Calculations on H at an interstitial site (H_{i}) in PdB2O4 (I-42d) with DFT-HSE06 yield a (+/0) level relative to the valence band maximum of 2.24 eV and a (+/0) level's depth below the conduction band minimum of 0.69 eV.
Calculations on a Ti atom occupying a Ta lattice site (Ti_{Ta}) in Ta2Pt3Se8 (Pbam) with r2SCAN with HSE06 band edges yield a (0/−) level relative to the valence band maximum of 0.13 eV and a (0/−) level's depth below the conduction band minimum of 1.04 eV.
Calculations on interstitial N in Al17O21N3 (P1) with r2SCAN with HSE06 band edges (remark: further charges may be stable) yield a (+/0) level relative to the valence band maximum of 2.27 eV and a (+/0) level's depth below the conduction band minimum of 3.59 eV.
Calculations on a Zn interstitial (Zn_{i}) in 10H-zinc monosulfide (P63mc) with DFT-HSE06 (remark: further charges may be stable) yield a (2+/+) level relative to the valence band maximum of 2.35 eV, a (2+/+) level's depth below the conduction band minimum of 1.03 eV, a (+/0) level relative to the valence band maximum of 2.48 eV and a (+/0) level's depth below the conduction band minimum of 0.90 eV.
Calculations on H at an interstitial site (H_{i}) in cesium fluoborate (Pnma) with DFT-HSE06 yield a (+/−) level relative to the valence band maximum of 6.42 eV and a (+/−) level's depth below the conduction band minimum of 3.62 eV.
Calculations on an Al atom occupying a Be lattice site (Al_{Be}) in potassium beryllium phosphate (Pna21) with r2SCAN with HSE06 band edges yield a (+/−) level relative to the valence band maximum of 5.62 eV and a (+/−) level's depth below the conduction band minimum of 1.59 eV.
With r2SCAN+rVV10 with HSE06 band edges, we obtain for As on S's site in Cs3AsS4 (Pnma) (site 8d at 0.17 0.59 0.96) a (2+/+) level relative to the valence band maximum of 0.19 eV, a (2+/+) level's depth below the conduction band minimum of 3.28 eV, a (+/0) level relative to the valence band maximum of 1.26 eV, a (+/0) level's depth below the conduction band minimum of 2.21 eV, a (0/−) level relative to the valence band maximum of 2.19 eV and a (0/−) level's depth below the conduction band minimum of 1.29 eV.
With r2SCAN+rVV10 with HSE06 band edges, we obtain for the Si vacancy (V_{Si}) in InSiTe3 (C2/m) (remark: further charges may be stable) a (2+/0) level relative to the valence band maximum of 0.64 eV, a (2+/0) level's depth below the conduction band minimum of 0.46 eV, a (0/2−) level relative to the valence band maximum of 0.93 eV and a (0/2−) level's depth below the conduction band minimum of 0.17 eV.